Computed values

Formula  Symmetry  Theory  Plasma frequency [eV]  Fermi velocity v$_{F}$ (rms) [×10⁵ m/s]  Product of resistivity and mean free path [×10⁻¹⁶ Ω m²]  min. plasma freq. [eV]  Largest principal plasma frequency [eV]  ρλ along the most favorable axis [×10⁻¹⁶ Ω m²]
orthorhombic Rh$_{5}$PdZn$_{6}$  Cmmm  r2SCAN  6.02  6.63  9.50  5.71  6.35  8.73
monoclinic La$_{4}$Ni$_{2}$InGe$_{4}$  C2/m  r2SCAN  2.21  3.31  35.6  1.72  2.78  23.5